DFT results

Calculations on Ca2SiGeO6 [No. 225] with MACE-MPA-0 (machine-learned potential) yield a unit cell volume (40 atoms) of 401.9 Å³.
Calculations on LiCuCdGeSe2S2 [Pmn21] with r²SCAN+rVV10 yield a volume of the conventional unit cell of 352.6 Å³ and a number of atoms in the cell of 16.
Calculations on Be4Te3O [P-43m] with DFT (r2SCAN) yield a unit cell volume (8 atoms) of 142.1 Å³ and a volume per atom of 17.77 Å³.
Calculations on SnPbAuBa [No. 63] with DFT (PBEsol) yield a cell volume of 474.4 Å³ and a number of atoms in the cell of 16.
Calculations on K2HgF5 [P4/mmm] with hybrid DFT (HSE06) yield a unit-cell volume (Z = 1) of 161.6 Å³.
Calculations on ZrAu2Al [Immm] with DFT (PBEsol) yield a cell volume of 141.8 Å³ and a number of atoms in the cell of 8.
Calculations on Y2ScInN4 [R-3m] with DFT (LDA) yield a conventional cell volume (hexagonal axes, 24 atoms) of 305.7 Å³.
Calculations on AgMo2Hf3 [No. 123] with DFT (r2SCAN) yield a unit cell volume (6 atoms) of 112.3 Å³ and a volume per atom of 18.72 Å³.
Calculations on LiSO3F [No. 148] with r²SCAN+rVV10 yield a conventional cell volume (hexagonal axes) of 415.4 Å³, a number of atoms in the cell of 36 and a volume per atom of 11.54 Å³.
Calculations on SnAg3Ba [No. 107] with PET-MAD-S 1.6 (machine-learned potential) yield a volume of the conventional unit cell of 262.4 Å³, a number of atoms in the cell of 10 and a volume per atom of 26.24 Å³.
Calculations on berndtite (SnS2) [No. 164] with rev-vdW-DF2 yield a unit cell volume (Z = 1) of 69.30 Å³.
Calculations on tetragonal WBaO4 with DFT (PBEsol) yield a volume of the conventional unit cell (Z = 4) of 394.6 Å³.
With DFT (r2SCAN), we obtain for InEr3Se2 [No. 71] a unit cell volume of 299.0 Å³ and a number of formula units Z of 2.
Calculations on Ti2Hf4CsSi10Te2 [No. 25] with r²SCAN+rVV10 yield a volume of the conventional unit cell of 350.0 Å³ and a number of atoms in the cell of 19.
Calculations on GaCuPdBa [No. 160] with DFT (LDA) yield a unit-cell volume (hexagonal axes, 12 atoms) of 262.2 Å³ and a volume per atom of 21.85 Å³.
With r²SCAN+rVV10, we obtain for TaRbCs2Te4 [No. 121] a volume of the conventional unit cell (Z = 2) of 720.5 Å³ and a volume per atom of 45.03 Å³.
Calculations on Th3P4-type La3Te4 with r²SCAN0 yield a volume of the conventional unit cell of 908.6 Å³, a number of atoms in the cell of 28 and a volume per atom of 32.45 Å³.
Calculations on rhombohedral GeSb2Te4 with DFT (PBE) yield a unit-cell volume (hexagonal axes, 21 atoms) of 637.4 Å³.
With DFT (r2SCAN), we obtain for MnLiSb [No. 216] a cell volume V of 269.3 Å³ and a number of formula units Z of 4.
Calculations on LiRb3Si4 [No. 62] with DFT (r2SCAN) yield a volume of the unit cell of 996.8 Å³ and a number of atoms in the cell of 32.
Calculations on Co3RuNi4Si4 [Pm] with DFT (r2SCAN) yield a cell volume V of 132.6 Å³ and a number of atoms in the cell of 12.
Calculations on MgSiTeO6 [No. 102] with hybrid DFT (HSE06) yield a cell volume of 173.2 Å³ and a number of atoms in the cell of 18.
With GFN1-xTB (tight binding), we obtain for zinc-blende GaAs [No. 216] a cell volume (Z = 4) of 192.6 Å³.
Calculations on TaHf3N2 [No. 63] with DFT (r2SCAN) yield a volume of the conventional unit cell of 355.7 Å³ and a number of atoms in the cell of 24.